Calculated properties

At the r2SCAN meta-GGA level, D019 trititanium aluminide (101̄0) (top layer 2 Ti, then TiAl) shows a vertical relaxation of surface titanium (negative towards the centre of the slab) of -0.08 Å.

According to r²SCAN+rVV10, the (001) surface of SiS2 (P21/c) (ending in 2 S over S) has a vertical relaxation of surface sulfur (negative towards the centre of the slab) of 0.08 Å.